| Compound | Space group | Theory | Volume of the conventional unit cell (Z = 4) [Å³] | Volume per atom [Å³] |
|---|---|---|---|---|
| AlPd₄U | F4̄3m, no. 216 | PBEsol | 401.4 | 16.72 |